First-principles data

[r²SCAN] CCaRh3 (space group Pm-3m, no. 221): 3d-projected local density of states at the Fermi level per eV per calcium atom = 0.094, 4d-projected local density of states at the Fermi level per eV per rhodium atom = 1.09, 2p-projected local density of states at the Fermi level per eV per carbon atom = 0.043
[r²SCAN] Mg4SrY3 (space group P4/mmm, no. 123): 4d-projected local density of states at the Fermi level per eV per strontium atom = 0.91, 4d-projected local density of states at the Fermi level per eV per yttrium atom = 1.30
[r²SCAN] Ba3Cu3Zn8 (space group Immm, no. 71): 5d-projected local density of states at the Fermi level per eV per barium atom = 0.94, 3d-projected local density of states at the Fermi level per eV per copper atom = 0.078, 3d-projected local density of states at the Fermi level per eV per zinc atom = 0.008
[r²SCAN+rVV10] Rb2Pa2UTe6 (space group C2/m): 6d-projected local density of states at the Fermi level per eV per protactinium atom = 0.36, 5f-projected local density of states at the Fermi level per eV per protactinium atom = 1.24, 6d-projected local density of states at the Fermi level per eV per uranium atom = 0.63, 5f-projected local density of states at the Fermi level per eV per uranium atom = 0.15, 5s-projected local density of states at the Fermi level per eV per tellurium atom = 0.005, 5p-projected local density of states at the Fermi level per eV per tellurium atom = 0.051
[r²SCAN] Ti3Mo3Sb2 (space group R32): 3d-projected local density of states at the Fermi level per eV per titanium atom = 0.69, 4d-projected local density of states at the Fermi level per eV per molybdenum atom = 0.47, 5s-projected local density of states at the Fermi level per eV per antimony atom = 0.006, 5p-projected local density of states at the Fermi level per eV per antimony atom = 0.044
[r²SCAN] B18Ba2La (space group P4/mmm, no. 123): 5d-projected local density of states at the Fermi level per eV per barium atom = 0.11, 5d-projected local density of states at the Fermi level per eV per lanthanum atom = 0.30, 4f-projected local density of states at the Fermi level per eV per lanthanum atom = 0.083, 2p-projected local density of states at the Fermi level per eV per boron atom = 0.034
[r²SCAN] Ba2In2Zn15 (space group R-3m, no. 166): 5d-projected local density of states at the Fermi level per eV per barium atom = 0.52, 3d-projected local density of states at the Fermi level per eV per zinc atom = 0.004, 5s-projected local density of states at the Fermi level per eV per indium atom = 0.017, 5p-projected local density of states at the Fermi level per eV per indium atom = 0.21
[r²SCAN] AsFe2LaN (space group Cmcm, no. 63): 5d-projected local density of states at the Fermi level per eV per lanthanum atom = 0.20, 4f-projected local density of states at the Fermi level per eV per lanthanum atom = 0.046, 3d-projected local density of states at the Fermi level per eV per iron atom = 0.53, 4s-projected local density of states at the Fermi level per eV per arsenic atom = 0.010, 4p-projected local density of states at the Fermi level per eV per arsenic atom = 0.067, 2p-projected local density of states at the Fermi level per eV per nitrogen atom = 0.074
[r²SCAN] Ba4RhO6 (space group I4/mmm): 5d-projected local density of states at the Fermi level per eV per barium atom = 0.026, 4d-projected local density of states at the Fermi level per eV per rhodium atom = 1.41, 2p-projected local density of states at the Fermi level per eV per oxygen atom = 0.18
[r²SCAN] AgCaIn6 (space group P4/mmm, no. 123): 3d-projected local density of states at the Fermi level per eV per calcium atom = 0.25, 4d-projected local density of states at the Fermi level per eV per silver atom = 0.035, 5s-projected local density of states at the Fermi level per eV per indium atom = 0.085, 5p-projected local density of states at the Fermi level per eV per indium atom = 0.27
[r²SCAN] Co14CrNi (space group P4/mmm, no. 123): 3d-projected local density of states at the Fermi level per eV per chromium atom = 0.64, 3d-projected local density of states at the Fermi level per eV per cobalt atom = 0.61, 3d-projected local density of states at the Fermi level per eV per nickel atom = 0.60
[r²SCAN] SrAgSi2 (space group Cmcm): 4d-projected local density of states at the Fermi level per eV per strontium atom = 0.25, 4d-projected local density of states at the Fermi level per eV per silver atom = 0.060, 3p-projected local density of states at the Fermi level per eV per silicon atom = 0.26
[r²SCAN] CoPdZnZr (space group F-43m, no. 216): 4d-projected local density of states at the Fermi level per eV per zirconium atom = 0.65, 3d-projected local density of states at the Fermi level per eV per cobalt atom = 0.24, 4d-projected local density of states at the Fermi level per eV per palladium atom = 0.15, 3d-projected local density of states at the Fermi level per eV per zinc atom = 0.009
[r²SCAN] FeIn2Ni9 (space group P4/mmm, no. 123): 3d-projected local density of states at the Fermi level per eV per iron atom = 0.17, 3d-projected local density of states at the Fermi level per eV per nickel atom = 0.57, 5s-projected local density of states at the Fermi level per eV per indium atom = 0.078, 5p-projected local density of states at the Fermi level per eV per indium atom = 0.15
[r²SCAN] AgZn5 (space group Amm2): 4d-projected local density of states at the Fermi level per eV per silver atom = 0.027, 3d-projected local density of states at the Fermi level per eV per zinc atom = 0.005
[r²SCAN] AgBa2Sn3 (space group Fmmm, no. 69): 5d-projected local density of states at the Fermi level per eV per barium atom = 0.27, 4d-projected local density of states at the Fermi level per eV per silver atom = 0.015, 5s-projected local density of states at the Fermi level per eV per tin atom = 0.012, 5p-projected local density of states at the Fermi level per eV per tin atom = 0.21